DFT results

Co2PdPt9 (space group P4/mmm)
functional: r²SCAN
unscreened plasma frequency: 5.02 eV
RMS Fermi velocity: 4.04 ×10⁵ m/s
resistivity–mean free path product (ρλ): 8.94 ×10⁻¹⁶ Ω m²
lowest plasma frequency ω_p: 4.30 eV
ω_p,max: 5.34 eV
best-axis ρλ: 8.03 ×10⁻¹⁶ Ω m²

(010)-oriented Li2ZrO3 surface (space group Cmmm, #65), 14.2 Å film
functional: HSE06
avg. NN distance r_NN: 2.002 Å
slab thickness between the outermost nuclei: 12.23 Å
shortest interatomic distance d_min: 1.905 Å

LaCu2Ga5 (space group Immm)
functional: r²SCAN
absolute value of the nuclear quadrupole coupling constant of copper: 5.26 MHz
max. NQR freq. (Cu): 2.66 MHz

CrTa2Se6 (space group C2/m, #12)
functional: r2SCAN+rVV10
Cr 3d partial density of states at the Fermi level per eV per Cr atom: 0.19
Ta 5d partial density of states at the Fermi level per eV per Ta atom: 0.72
Se 4p partial density of states at the Fermi level per eV per Se atom: 0.11

MoPt5 (space group P4/mmm, #123)
functional: optB86b-vdW
remark: doubtful: it includes the strain energy of another functional's geometry
formation enthalpy: -0.2 eV atom⁻¹

C6H6CdN4O4 (space group P-1, #2)
functional: r2SCAN+rVV10
exfoliation energy per unit area: 17.7 meV Å⁻²
E_exf: 30 meV/atom
interlayer binding energy without relaxation of the isolated layer: 32.6 meV Å⁻²
single-layer ionization energy (IE): 5.98 eV

RbCeMnS3 (space group Cmcm, #63)
functional: r2SCAN+rVV10
electric field gradient V_zz at Rb: -0.73 ×10²¹ V/m²
Rb-site field-gradient asymmetry parameter: 0.83
absolute value of the nuclear quadrupole coupling constant of rubidium: 2.36 MHz
max. NQR freq. (Rb): 1.31 MHz
electric field gradient V_zz at Mn: -3.98 ×10²¹ V/m²
Mn-site field-gradient asymmetry parameter: 0.38

In4TeSeS2 (space group P1, #1), Cm order with 30% unlike pairs
functional: rev-vdW-DF2
cell volume per atom: 30 Å^3/atom

ScRuB4 (space group Cmmm, #65)
functional: r²SCAN
net magnetic moment μ: 0.0 μB/atom

Al2CS (space group I-42d, #122), sulfur-site vacancy (V_S), in the growth that favours it most
functional: r2SCAN with HSE06 band edges
remark: further charges may be stable
formation energy at the VBM for charge state +2: -0.83 eV
formation energy at the VBM for charge state +1: 0.57 eV
formation energy at the VBM for charge state 0: 2.24 eV

Sb2OTe2 (space group C2/m), electrons
functional: r2SCAN with spin–orbit coupling
remark: The undoped crystal's own electrons and holes change the coefficient by 10 μV/K or more up to 10¹⁹ per cm³ at 300 K, up to 10²⁰ at 600 K and up to 10²⁰ at 900 K, and the second set's often at heavier doping and lower temperature too. Those values hang on the gap, and on giving electrons and holes the same relaxation time. r2SCAN usually makes a gap too narrow. HSE06 gives these bands a gap of 0.35 eV
thermoelectric power at 600 K and a carrier density of 1e+18 cm⁻³: -105 μV/K
thermoelectric power at 600 K and a carrier density of 1e+19 cm⁻³: -139 μV/K
thermoelectric power at 600 K and a carrier density of 1e+20 cm⁻³: -172 μV/K
thermoelectric power at 600 K and a carrier density of 1e+21 cm⁻³: -23 μV/K

Ga2Al2As3Bi (space group R3m, #160)
functional: PBEsol
lowest zone-center optical phonon frequency (negative if imaginary): 32.87 1/cm
direction-averaged lattice contribution to the thermal conductivity at 300 K: 10.74 W/mK
phonon thermal conductivity perpendicular to the c-axis at 300 K: 14.13 W/mK
average lattice thermal conductivity of the isotopically pure crystal at 300 K: 10.81 W/mK

YScTa2N4O2 (space group Cm, #8)
functional: r²SCAN
hole effective mass (harmonic mean over directions): 1.363 m₀

HfRu5Cu2 (space group P3, #143)
functional: r²SCAN
calculated E_g: 0.0 eV

NaTl5Br6 (space group C2/m, #12)
functional: HSE06
calculated E_g: 3.0 eV

MgSb4Se7 (space group C2/m, #12)
functional: HSE06 with spin–orbit coupling
thermopower of the undoped material at 300 K assuming DOS-proportional scattering: -620 μV/K
thermopower of the undoped material at 600 K assuming DOS-proportional scattering: -453 μV/K
thermopower of the undoped material at 900 K assuming DOS-proportional scattering: -318 μV/K